Within r2SCAN meta-GGA, Fe₄Co (space group I4/mmm, No. 139) is found to have a unit-cell volume of 115.4 Å³, a number of formula units Z of 2 and a volume per atom of 11.54 Å³. Fe₁₀Zn₃Al₃C₂ (space group Pmm2, No. 25) was studied in DFT (PBE), where its unit-cell volume equals 204.5 Å³, its number of atoms in the cell equals 18 and its volume per atom equals 11.36 Å³.